With r2SCAN+rVV10, we obtain for trigonal MgCdS2 (P3m1) a ΔEf of -1.22 eV atom⁻¹.
With optB86b-vdW, we obtain for rhombohedral Pb2SnAs2 (R-3m) a ΔEf of -0.03 eV atom⁻¹.
Calculations on cubic Mg2NiCu (Fm-3m) with HSE06 (remark: doubtful: it includes the strain energy of another functional's geometry) yield a ΔEf of -0.12 eV atom⁻¹.
With r2SCAN+U, we obtain for monoclinic FeMoO4 (P2/c) a ΔEf of -1.85 eV atom⁻¹. Experiment gives FeMoO4 (phase not stated) a formation enthalpy of -1072 kJ/mol (298 K).
Calculations on monoclinic Mg(H2PO4)2·2H2O (P2_1/c) with r2SCAN+rVV10 yield a ΔEf of -1.77 eV atom⁻¹.
Calculations on Ti2V4MoWSi4 (Cm) with BEEF-vdW (remark: doubtful: it includes the strain energy of another functional's geometry) yield a ΔEf of -0.24 eV atom⁻¹.
With r2SCAN+rVV10, we obtain for monoclinic Ge3SSeTe (Cm) (remark: doubtful: it includes the strain energy of another functional's geometry) a ΔEf of -0.14 eV atom⁻¹.
Calculations on monoclinic CoTi2Te5 (P2_1/m) with r2SCAN+rVV10 yield a ΔEf of -0.61 eV atom⁻¹.
With r2SCAN+rVV10, we obtain for C2H5O3Re (P21/c) a ΔEf of -0.64 eV atom⁻¹.
With r2SCAN+rVV10, we obtain for tetragonal PdCd4 (I4/m) a ΔEf of -0.21 eV atom⁻¹.
Calculations on SrLa2ZrO6 (R-3) with r2SCAN yield a ΔEf of -3.61 eV atom⁻¹.
With r2SCAN, we obtain for tetragonal La2Co4Ge3As (P4mm) a ΔEf of -0.60 eV atom⁻¹.
Calculations on tetragonal CePd2P2 (I4/mmm) with r2SCAN yield a ΔEf of -1.06 eV atom⁻¹.
With SCAN, we obtain for L12 LuPt3 (Pm-3m) a ΔEf of -1.19 eV atom⁻¹.
With HSE06, we obtain for NiRh3Zr8 (P422) a ΔEf of -0.56 eV atom⁻¹.
Calculations on monoclinic Sr2CuRuO6 (Cm) with r2SCAN yield a ΔEf of -1.90 eV atom⁻¹.